According to r²SCAN, BaNbSbO6 in P-31c (at 300 K) has a median phonon mean free path for heat conduction of 15 nm, a median velocity of the phonons responsible for heat conduction of 2.6 km s⁻¹ and a median relaxation time of heat-carrying phonons of 6.4 ps. According to r²SCAN, CaSn(BO₃)₂ in R-3 has an average Ca Bader charge of 1.67 e, an average Sn Bader charge of 2.66 e, an average B Bader charge of 2.42 e and an average O Bader charge of -1.53 e. According to r²SCAN, KSeO₂Cl in P2₁/m has a 2p orbital population per O atom (occupied states) of 4.8 and a band center ε_2p − E_VBM of occupied O states of -2.32 eV. According to MACE-MPA-0 (machine-learned potential), FeCoNi in I4mm has a formation energy per atom of -0.01 eV atom⁻¹. According to r2SCAN+rVV10, amorphous Zn46Ga23In17W14 oxide (remark: a learned potential made the glass) has a harmonic vibrational heat capacity per unit mass at 100 K of 0.195 J g⁻¹ K⁻¹, a harmonic vibrational heat capacity per unit mass at 150 K of 0.276 J g⁻¹ K⁻¹, a harmonic vibrational heat capacity per unit mass at 200 K of 0.336 J g⁻¹ K⁻¹, a harmonic vibrational heat capacity per unit mass at 250 K of 0.381 J g⁻¹ K⁻¹, a harmonic vibrational heat capacity per unit mass at room temperature of 0.414 J g⁻¹ K⁻¹ and a harmonic vibrational heat capacity per unit mass at 400 K of 0.457 J g⁻¹ K⁻¹. At the r²SCAN level, SrPd in Cmcm shows an elastic stiffness C11 of 63.6 GPa, an elastic stiffness C12 of 28.2 GPa, an elastic stiffness C13 of 30.7 GPa, an elastic stiffness C22 of 63.6 GPa, an elastic stiffness C23 of 36.9 GPa and an elastic stiffness C33 of 66.6 GPa. At the r2SCAN + SOC level, wurtz-stannite Ag₂CdGeS₄ (remark: The undoped crystal's own electrons and holes change the coefficient by 10 μV/K or more up to 10¹⁸ per cm³ at 900 K, and the second set's often at heavier doping and lower temperature too. Those values hang on the gap, and on giving electrons and holes the same relaxation time. r2SCAN usually makes a gap too narrow. HSE06 gives these bands a gap of 1.75 eV) shows an undoped conductivity σ divided by scattering time τ at 600 K of 0.00015 ×10¹⁸ per Ω m s and an undoped conductivity σ divided by scattering time τ at 900 K of 0.0094 ×10¹⁸ per Ω m s. At the r²SCAN level, Co2GaAl in P4/mmm shows a bulk modulus K of 184 GPa.